Computed values

[r2SCAN] Ag₃Ti₃S₈ (space group R3̄m, No. 166): field gradient Vzz (Ti) = 3.24 ×10²¹ V/m², field gradient's asymmetry (Ti) = 0.21, quadrupole coupling size (Ti) = 19.3 MHz, highest NQR line (Ti) = 4.13 MHz
[r2SCAN] MgPdZn₁₁ (space group C2/m, No. 12): field gradient Vzz (Mg) = -0.43 ×10²¹ V/m², field gradient's asymmetry (Mg) = 0.65, quadrupole coupling size (Mg) = 2.09 MHz, highest NQR line (Mg) = 0.585 MHz, field gradient Vzz (Pd) = 3.12 ×10²¹ V/m², field gradient's asymmetry (Pd) = 0.35
[r2SCAN+rVV10] Cu₂TaS₄ (space group P4̄2m, No. 111): field gradient Vzz (Cu) = 1.42 ×10²¹ V/m², field gradient's asymmetry (Cu) = 0.88, quadrupole coupling size (Cu) = 7.56 MHz, highest NQR line (Cu) = 4.24 MHz, field gradient Vzz (Ta) = 22.6 ×10²¹ V/m², field gradient's asymmetry (Ta) = 0.00
[r2SCAN] Sr₃Cu₂O₅ (space group Immm, No. 71): field gradient Vzz (Cu) = -0.90 ×10²¹ V/m², field gradient's asymmetry (Cu) = 0.16, quadrupole coupling size (Cu) = 4.80 MHz, highest NQR line (Cu) = 2.41 MHz
[r2SCAN+rVV10] Bi₂CrSe₄Cl (space group C2/m, No. 12): field gradient Vzz (Bi) = -21.7 ×10²¹ V/m², field gradient's asymmetry (Bi) = 0.87, quadrupole coupling size (Bi) = 222 MHz, highest NQR line (Bi) = 34.6 MHz, field gradient Vzz (Cr) = -1.60 ×10²¹ V/m², field gradient's asymmetry (Cr) = 0.69
[r2SCAN+rVV10] MgAtBr (space group C2/m, No. 12): field gradient Vzz (Br) = -6.03 ×10²¹ V/m², field gradient's asymmetry (Br) = 0.56, quadrupole coupling size (Br) = 45.0 MHz, highest NQR line (Br) = 23.7 MHz
[r2SCAN+rVV10] NpHTeI (space group R3m): field gradient Vzz (H) = -0.47 ×10²¹ V/m², field gradient's asymmetry (H) = 0.00, quadrupole coupling size (H) = 0.032 MHz, highest NQR line (H) = 0.024 MHz, field gradient Vzz (Te) = -14.4 ×10²¹ V/m², field gradient's asymmetry (Te) = 0.01
[r2SCAN] Rb₂RhF₆ (space group P3̄m1, No. 164): field gradient Vzz (Rb) = 0.89 ×10²¹ V/m², field gradient's asymmetry (Rb) = 0.00, quadrupole coupling size (Rb) = 2.86 MHz, highest NQR line (Rb) = 1.43 MHz, field gradient Vzz (Rh) = 22.6 ×10²¹ V/m², field gradient's asymmetry (Rh) = 0.00
[r2SCAN+U] CsIn₂PuCl₆ (space group C2, No. 5): field gradient Vzz (Cs) = -8.30 ×10²¹ V/m², field gradient's asymmetry (Cs) = 0.01, quadrupole coupling size (Cs) = 0.689 MHz, highest NQR line (Cs) = 0.148 MHz, field gradient Vzz (In) = -7.32 ×10²¹ V/m², field gradient's asymmetry (In) = 0.10
[r2SCAN] Ag₂ZnAlS₄ (space group I4̄, No. 82): field gradient Vzz (Zn) = -0.45 ×10²¹ V/m², field gradient's asymmetry (Zn) = 0.00, quadrupole coupling size (Zn) = 1.34 MHz, highest NQR line (Zn) = 0.401 MHz, field gradient Vzz (Al) = 0.10 ×10²¹ V/m², field gradient's asymmetry (Al) = 0.00
[r2SCAN] ThPaSbN₂ (space group I4mm, No. 107): field gradient Vzz (Th) = 15.0 ×10²¹ V/m², field gradient's asymmetry (Th) = 0.00, quadrupole coupling size (Th) = 1131 MHz, highest NQR line (Th) = 339 MHz, field gradient Vzz (Sb) = -3.01 ×10²¹ V/m², field gradient's asymmetry (Sb) = 0.00
[r2SCAN] Ti3CuZn2 (space group P4/mmm): field gradient Vzz (Cu) = -3.45 ×10²¹ V/m², field gradient's asymmetry (Cu) = 0.00, quadrupole coupling size (Cu) = 18.3 MHz, highest NQR line (Cu) = 9.17 MHz, field gradient Vzz (Zn) = -4.35 ×10²¹ V/m², field gradient's asymmetry (Zn) = 0.00
[r2SCAN] Pd₂PtZn₈ (space group C2/m, No. 12): field gradient Vzz (Pd) = -1.40 ×10²¹ V/m², quadrupole coupling size (Pd) = 22.3 MHz, highest NQR line (Pd) = 6.65 MHz
[r2SCAN] rhombohedral Ba₂BiTaO₆: field gradient Vzz (O) = 2.40 ×10²¹ V/m², field gradient's asymmetry (O) = 0.33, quadrupole coupling size (O) = 1.48 MHz, highest NQR line (O) = 0.436 MHz
[r2SCAN] LaIr₂Sn₄ (space group Pnma, No. 62): field gradient Vzz (La) = 7.32 ×10²¹ V/m², field gradient's asymmetry (La) = 0.29, quadrupole coupling size (La) = 36.5 MHz, highest NQR line (La) = 7.75 MHz
[r2SCAN] LuIrSn (space group P6̄2m, No. 189): field gradient Vzz (Lu) = 8.39 ×10²¹ V/m², field gradient's asymmetry (Lu) = 0.15, quadrupole coupling size (Lu) = 708 MHz, highest NQR line (Lu) = 151 MHz, field gradient Vzz (Sn) = 6.82 ×10²¹ V/m², field gradient's asymmetry (Sn) = 0.63
[r2SCAN+U] Mn5(AsO4)3Cl (space group P63/m): field gradient Vzz (As) = -3.16 ×10²¹ V/m², field gradient's asymmetry (As) = 0.73, quadrupole coupling size (As) = 23.8 MHz, highest NQR line (As) = 12.9 MHz, field gradient Vzz (Cl) = -12.7 ×10²¹ V/m², field gradient's asymmetry (Cl) = 0.00
[r2SCAN] KCr5S8 (space group C2/m): field gradient Vzz (K) = 1.99 ×10²¹ V/m², field gradient's asymmetry (K) = 0.71, quadrupole coupling size (K) = 2.90 MHz, highest NQR line (K) = 1.57 MHz
[r2SCAN] Zn₂InRuO₆ (space group C2/c, No. 15): field gradient Vzz (Zn) = -2.67 ×10²¹ V/m², field gradient's asymmetry (Zn) = 0.73, quadrupole coupling size (Zn) = 7.88 MHz, highest NQR line (Zn) = 2.18 MHz, field gradient Vzz (In) = 8.59 ×10²¹ V/m², field gradient's asymmetry (In) = 0.28
[r2SCAN] RhSi4 (space group P3121): field gradient Vzz (Rh) = -1.44 ×10²¹ V/m², field gradient's asymmetry (Rh) = 0.89
[r2SCAN] Er₅Rh₄Ge₁₀ (space group P4/mbm, No. 127): field gradient Vzz (Rh) = -4.17 ×10²¹ V/m², field gradient's asymmetry (Rh) = 0.66
[r2SCAN] Nb₂Rh₃Pt₃ (space group Pmmm, No. 47): field gradient Vzz (Nb) = 0.34 ×10²¹ V/m², field gradient's asymmetry (Nb) = 0.68, quadrupole coupling size (Nb) = 2.65 MHz, highest NQR line (Nb) = 0.425 MHz
[r2SCAN] Am₂Ta₂O₇ (space group Fd3̄m, No. 227): field gradient Vzz (Ta) = 8.69 ×10²¹ V/m², field gradient's asymmetry (Ta) = 0.00, quadrupole coupling size (Ta) = 666 MHz, highest NQR line (Ta) = 143 MHz
[r2SCAN] AcZnAsO (space group P4/nmm, No. 129): field gradient Vzz (Ac) = 18.4 ×10²¹ V/m², field gradient's asymmetry (Ac) = 0.00, field gradient Vzz (Zn) = -0.53 ×10²¹ V/m², field gradient's asymmetry (Zn) = 0.00, quadrupole coupling size (Zn) = 1.57 MHz, highest NQR line (Zn) = 0.472 MHz